compound & symmetry & system & theory & remark & result \\
\hline
monoclinic Y₂NiTiO₆ & P2₁/c & at T = 600 K & r2SCAN+U & - & lattice thermal conductivity (a) 2.9 W/(m K); lattice thermal conductivity (b) 2.8 W/(m K); lattice thermal conductivity (c) 2.8 W/(m K) \\
rhombohedral Li₅NCl₂ & R-3m & at T = 300 K & r2SCAN meta-GGA & - & lattice thermal conductivity (a) 2.7 W/(m K); lattice thermal conductivity (b) 2.7 W/(m K); lattice thermal conductivity (c) 1.8 W/(m K) \\
tetragonal CrRhGeO₆ & P4₂nm & at T = 300 K & r2SCAN+U & - & lattice thermal conductivity 35 W/(m K); isotopically pure lattice thermal conductivity 35 W/(m K); lattice thermal conductivity in 100 nm grains 17 W/(m K); lattice thermal diffusivity 12 mm²/s; isochoric heat capacity 2.98 MJ/(m³ K); heat capacity weighted anharmonic linewidth percent of frequency 0.75 \\
monoclinic Ca₂ZnMoO₆ & P2₁/c & at T = 600 K & r2SCAN meta-GGA & - & lattice thermal conductivity 2.1 W/(m K); isotopically pure lattice thermal conductivity 2.1 W/(m K); lattice thermal conductivity in 100 nm grains 1.9 W/(m K); lattice thermal diffusivity 0.62 mm²/s; isochoric heat capacity 3.35 MJ/(m³ K); heat capacity weighted anharmonic linewidth percent of frequency 7.8 \\
ν-dysprosium orthoborate & - & at T = 600 K & r2SCAN meta-GGA & - & lattice thermal conductivity (a) 2.0 W/(m K); lattice thermal conductivity (b) 1.9 W/(m K); lattice thermal conductivity (c) 2.0 W/(m K) \\
orthorhombic PtSiSb & Pbca & at T = 600 K & r2SCAN meta-GGA & - & lattice thermal conductivity (a) 9.4 W/(m K); lattice thermal conductivity (b) 7.1 W/(m K); lattice thermal conductivity (c) 5.5 W/(m K) \\
AgBiO2 & P21/m & at 300 K & r2SCAN+rVV10 & - & lattice thermal conductivity (a) 1.2 W/(m K); lattice thermal conductivity (b) 5.7 W/(m K); lattice thermal conductivity (c) 3.8 W/(m K) \\
C2H3K2O5P & P21/c & at 300 K & r2SCAN+rVV10 & - & lattice thermal conductivity (a) 1.1 W/(m K); lattice thermal conductivity (b) 0.85 W/(m K) \\
rhombohedral Mg₂InCr₃S₈ & R-3m & at T = 600 K & r2SCAN meta-GGA & - & lattice thermal conductivity 5.6 W/(m K); isotopically pure lattice thermal conductivity 5.6 W/(m K); lattice thermal conductivity in 100 nm grains 3.4 W/(m K); lattice thermal diffusivity 2.7 mm²/s; isochoric heat capacity 2.03 MJ/(m³ K); heat capacity weighted anharmonic linewidth percent of frequency 1.6 \\
YMnAlO5 & Pbam & at 600 K & r2SCAN+U & - & lattice thermal conductivity 7.1 W/(m K); isotopically pure lattice thermal conductivity 7.1 W/(m K); lattice thermal conductivity in 100 nm grains 5.2 W/(m K); lattice thermal diffusivity 2.0 mm²/s; isochoric heat capacity 3.56 MJ/(m³ K); heat capacity weighted anharmonic linewidth percent of frequency 2.2 \\
orthorhombic Y₂BiIrO₈ & Cmmm & at T = 300 K & r2SCAN meta-GGA & - & lattice thermal conductivity (a) 13 W/(m K); lattice thermal conductivity (b) 9.4 W/(m K); lattice thermal conductivity (c) 19 W/(m K) \\
M-fergusonite lutetium orthoniobate & - & at T = 300 K & r2SCAN meta-GGA & - & lattice thermal conductivity 4.9 W/(m K); isotopically pure lattice thermal conductivity 4.9 W/(m K); lattice thermal conductivity in 100 nm grains 3.7 W/(m K); lattice thermal diffusivity 1.9 mm²/s; isochoric heat capacity 2.65 MJ/(m³ K); heat capacity weighted anharmonic linewidth percent of frequency 2.5 \\
YB4 & P4/mbm & at 600 K & r2SCAN meta-GGA & metallic, and in good metals electrons carry most of the heat; by r2SCAN, their part is 39 W/(m K) at 300 K; the lattice part leaves out scattering by electrons, so may be too high & lattice thermal conductivity (a) 17 W/(m K); lattice thermal conductivity (b) 17 W/(m K); lattice thermal conductivity (c) 18 W/(m K) \\
trigonal CoMnWO₆ & P-31c & at T = 600 K & r2SCAN+U & - & lattice thermal conductivity (a) 4.0 W/(m K); lattice thermal conductivity (b) 4.0 W/(m K); lattice thermal conductivity (c) 2.8 W/(m K) \\
wurtzite-stannite Ag₂ZnGeS₄ & - & at T = 300 K & r2SCAN meta-GGA & - & lattice thermal conductivity (a) 1.7 W/(m K); lattice thermal conductivity (b) 0.90 W/(m K); lattice thermal conductivity (c) 1.1 W/(m K) \\
FeIn2O4 & I41/amd & at 600 K & r2SCAN+U & - & lattice thermal conductivity (a) 4.8 W/(m K); lattice thermal conductivity (b) 4.8 W/(m K); lattice thermal conductivity (c) 4.9 W/(m K) \\